Simulation summary

[HSEsol] MnFePdNi₅ (space group Amm2) (remark: another spin order may be lower): net moment = 11.41 μB per formula unit
[r2SCAN] Hg₂ZnS₃ (space group Cmc2₁): net moment = 0.00 μB per formula unit
[r2SCAN] BaCo4InO7 (space group Cmc21) (remark: another spin order may be lower): total spin moment = 0.84 μB per formula unit
[r2SCAN+U] LiMnVF6 (space group P42nm): total spin moment = 0.00 μB/formula unit
[PBEsol] Gd₂BiO₂ (space group I4/mmm) (remark: other calculations of this phase find no net moment): magnetic moment = 13.96 μB/formula unit
[PBEsol] Ta₁₃Nb₂ (space group P4₂/mnm): magnetic moment per formula unit = 0.00 μB
[r2SCAN] NiB (space group Cmcm): magnetic moment per formula unit = 0.00 μB
[PBEsol] 211 MAX phase Zr₂AlC: total spin moment per formula unit = 0.00 μB
[r2SCAN+rVV10] Rh₄Hg₂B₃ (space group Pmm2): magnetic moment per formula unit = 0.00 μB
[MS-B86bl] TiMn₄In (space group F4̄3m) (remark: doubtful; another spin order may be lower): total spin moment per formula unit = 12.80 μB
[r2SCAN+rVV10] CsOH (space group P4mm): net magnetic moment per formula unit = 0.00 μB
[r2SCAN+rVV10] KTl₂BSe₃ (space group P2₁/m): magnetic moment = 0.00 μB/formula unit
[r2SCAN+rVV10] Cs₃(CO₃)Cl (space group R3̄c): magnetic moment per formula unit = 0.00 μB
[r2SCAN] KC₂As (space group Cmcm): magnetic moment = 0.00 μB/formula unit
[r2SCAN] GdBi3Fe4O12 (space group Pm) (remark: the magnetic order is undecided): magnetic moment per formula unit = 7.0 μB
[HSE06] MnPd₂PtNi₄ (space group P4/mmm) (remark: another spin order may be lower): total magnetic moment = 8.22 μB per formula unit
[rev-vdW-DF2] CuPb₃O₄ (space group Fmm2): total spin moment per formula unit = 0.00 μB
[r2SCAN+rVV10] MgAuInS₂ (space group P4/nmm): magnetic moment per formula unit = 0.00 μB
[PBEsol] CoSi (space group Pnma): net moment = 0.17 μB per formula unit
[LDA] ScCrH₂ (space group Pmmm) (remark: another spin order may be lower): net moment = 2.20 μB per formula unit
[PBEsol+U] FeSbO₄ (space group Cmmm) (remark: other calculations of this phase find no net moment): total spin moment = 5.02 μB per formula unit
[r2SCAN] Ga₂HfSe₄ (space group P3m1): total magnetic moment = 0.00 μB/formula unit
[r2SCAN+rVV10] SnRu2Se4 (space group Fd-3m): net moment = 0.00 μB/formula unit
[HSE06] ErNiAl (space group P-62m) (remark: other calculations of this phase find no net moment): net magnetic moment per formula unit = 3.14 μB